DFT results

tetragonal SNF (#114), P = 4 GPa | PET-MAD-S 1.6+D3(BJ) (machine-learned potential) | lowest ω_opt(Γ) (< 0 if imaginary): 73.17 cm-1
hexagonal SrO (#194) | DFT-r2SCAN | abs(C_Q) for O: 0.439 MHz | highest O NQR frequency: 0.132 MHz
rhombohedral Ag3Sc3HfTe8 (#166) | r²SCAN shifted to the HSE06 gap + spin-orbit coupling | RI (long-wavelength limit): 3.43 | clamped-ion dielectric permittivity ε(∞): 11.8 | refractive index at 589 nm: 4.02 | static electronic birefringence: 0.325 | optical anisotropy Δn (589 nm): 0.437 | threshold energy for direct absorption of 1 per micrometer: 1.14 eV
orthorhombic Cu2CdSiTe2S2 (#42) | r²SCAN + spin-orbit coupling | spin-orbit-induced spin splitting in the valence band: 5 meV | valence-band spin-splitting coefficient α: 0.15 eV Å | spin splitting of the conduction band: 16 meV | spin-splitting coefficient α_CB: 0.51 eV Å
tetragonal Ba8P5H (#82) | DFT-HSE06 | theoretical minimum vertical gap between the valence and conduction bands: 1.94 eV | theoretical band gap with SOC: 1.89 eV
rhombohedral Li3PaPu3S8 (#166) | DFT-r2SCAN | E above hull: 33 meV atom⁻¹ | cohesive energy (E_coh): 4.87 eV atom⁻¹ | crystallographic density D_x: 5.93 g cm⁻³ | SOC-corrected formation energy: -1.889 eV atom⁻¹
triclinic Cs4MnFe3O8 (#1) | DFT-HSE06 | E_f: -1.71 eV atom⁻¹
hexagonal YRu6P4 (#187) | DFT-r2SCAN | wavelength at the reflectance minimum: 510 nm | reflectivity at the dip wavelength: 48 %
rhombohedral K2BaMo2O8 (#166) | DFT-r2SCAN | theoretical minimum vertical gap between the valence and conduction bands: 5.03 eV
Ba6Mn5O16 (Cmce) | r²SCAN+U | avg. Bader charge (Ba): 1.61 e | avg. Bader charge (Mn): 1.93 e | avg. Bader charge (O): -1.21 e
rhombohedral La8SiAs3Te4 (#166) | r²SCAN+rVV10 | volume per atom: 31.7 Å³/atom
monoclinic SeOCl2 (#11), P = 1.5 GPa | HSE06+D3(BJ) | strong optical absorption onset E_onset at 10 μm⁻¹: 4.383 eV | power reflection coefficient at 589 nm: 13.05 % | refractive index at 589 nm: 2.131 | extinction coefficient k at 589 nm: 0.000 | refractive index at 193 nm: 1.483 | extinction coefficient k at 193 nm: 1.222